Computed values

Calculations on Li2RaSiS4 (space group I-42m) with PET-MAD-S 1.6 (machine-learned potential) (remark: without LO-TO splitting) yield a highest phonon wavenumber at q = 0 (without LO–TO splitting) of 496 cm^-1.
With r2SCAN meta-GGA, we obtain for TiCoNiSn (space group No. 216) a Ti-3d N(EF) per eV per Ti atom of 0.70, a Co-3d N(EF) per eV per Co atom of 0.48, a Ni-3d N(EF) per eV per Ni atom of 0.60, a Sn-5s N(EF) per eV per Sn atom of 0.011 and a Sn-5p N(EF) per eV per Sn atom of 0.12.
Calculations on MnAlCr₄S₈ (space group No. 216) (at a temperature of 300 K) with r2SCAN meta-GGA yield a cubic force at classical thermal amplitudes (% of harmonic) of 18, a percent 4-phonon contribution to τ⁻¹ of heat-carrying phonons of 4 and a 100 × κC/(κP + κC) of 2.
With r²SCAN+U+rVV10, we obtain for CsFeBr4 (space group Pnma) an effective mass of electrons along the crystallographic b axis of 2.1 m_0.
With r²SCAN+rVV10, we obtain for Ca₃ZnP (space group No. 62) an effective mass of electrons along the crystallographic b axis of 0.23 m_0, an effective electron mass in the a direction of 2.7 m_0 and an electron effective mass along c of 2.7 m_0.
With r2SCAN meta-GGA, we obtain for lanthanum pentaphosphide (space group No. 11) an electron effective mass m* of 0.52 m_0.
With r²SCAN+rVV10, we obtain for K2PdAs2 (space group Cmcm) (at 300 K) a lattice thermal conductivity κL in the a direction of 0.77 W/(m K), a b-axis lattice thermal conductivity of 0.81 W/(m K) and a lattice thermal conductivity along [001] of 1.2 W/(m K).
Calculations on Bi₂Cu₃O₈ (space group No. 14) with r²SCAN+U yield a Fermi-level DOS including spin-orbit effects of 0.34 per eV per atom.
With PBEsol+SOC, we obtain for Mn₂CoFe₃ (space group No. 65) a magnetic moment per atom of 0.14 Bohr magnetons per atom.
Calculations on Ba₂CuWO₆ (space group No. 139) with r2SCAN meta-GGA yield a bulk modulus of 129 GPa.
Calculations on Ti₇Ir (space group No. 200) with DFT (PBEsol) yield a lowest Γ-point phonon frequency excluding acoustic modes (imaginary reported as negative) of 86.85 cm^-1.
With r2SCAN meta-GGA, we obtain for a CoGa₄Al(100) slab (space group No. 140) (non-spin-polarized) a work function φ of 4.32 eV.